First-principles data

Li3Y2AlS6 in #12; r²SCAN; energy of formation: -1.84 eV/atom
ZnGePSb in #9; HSE06; energy of formation: -0.14 eV/atom
Ti3N in P6322; WC (remark: doubtful: it includes the strain energy of another functional's geometry); energy of formation: -1.20 eV/atom
ScCo2TaO6 in R3; HSE06 (remark: doubtful: the run may have ended in a false, metastable or unconverged electronic or spin state); energy of formation: -2.39 eV/atom
C15 ZrFe2; r²SCAN; energy of formation: -0.20 eV/atom; vs measured: formation enthalpy = -75 kJ/mol
Rb2TlInO4 in P2/m; r²SCAN; energy of formation: -1.42 eV/atom
ordered Hg0.5Cd0.5Se in #26; PET-OMat-S (machine-learned potential); energy of formation: -0.40 eV/atom
YCu2Si2 in I4/mmm; HSE06; energy of formation: -0.63 eV/atom
K2YSbSe4 in #10; r2SCAN+rVV10; energy of formation: -1.43 eV/atom
ScBi2S4Cl in #12; HSE06; energy of formation: -1.05 eV/atom
AsSeI in #14; PBE; energy of formation: -0.19 eV/atom
LaMgAu2Zn2 in #164; r²SCAN; energy of formation: -0.61 eV/atom
V6MoRh in Cmmm; SevenNet-l3i5 (machine-learned potential); energy of formation: -0.13 eV/atom
V3Al in #123; r²SCAN; energy of formation: -0.21 eV/atom
Na2PuSnSe4 in P2/m; r2SCAN+rVV10; energy of formation: -1.27 eV/atom
Pb3CdSSe3 in #8; r²SCAN; energy of formation: -0.67 eV/atom
hexagonal CoNiP; r²SCAN; energy of formation: -0.43 eV/atom
Sr2MgGa7 in P-4m2; PBEsol; energy of formation: -0.42 eV/atom
LiCuAlGaSe4 in #39; r²SCAN (remark: doubtful: it includes the strain energy of another functional's geometry); energy of formation: -0.90 eV/atom
Tl6WO12 in R-3; r²SCAN; energy of formation: -1.14 eV/atom
Yb2CdS4 in Fd-3m; LDA; energy of formation: -1.42 eV/atom
A15 trichromium silicide; r²SCAN; energy of formation: -0.16 eV/atom; vs measured: formation enthalpy = -0.325 eV/atom (298 K)
Pu2Br5 in #11; r2SCAN+rVV10; energy of formation: -1.94 eV/atom
K3PaNp2O9 in #5; r2SCAN+U; energy of formation: -3.11 eV/atom
CdPb2SnTe3S in #6; r²SCAN; energy of formation: -0.44 eV/atom
Zr6AlGaP in #174; MS0 (remark: doubtful: it includes the strain energy of another functional's geometry); energy of formation: -0.70 eV/atom
Cs4Pr3BiS8 in #166; r2SCAN+rVV10; energy of formation: -1.82 eV/atom
SnTiBr6 in #12; rev-vdW-DF2; energy of formation: -1.26 eV/atom
Ti2.5Sc2.5Ge4 in #62, chemically disordered alloy; r²SCAN; energy of formation: -0.78 eV/atom
MnOs3B8 in P63/mmc; PBEsol; energy of formation: -0.32 eV/atom
Sn12TeS23 in R3; HSE06+D3; energy of formation: -0.49 eV/atom
BeBr2 in Ibam; vdW-DF3-opt2; energy of formation: -1.02 eV/atom; vs measured: formation enthalpy = -88.4 kcal/mol (298 K)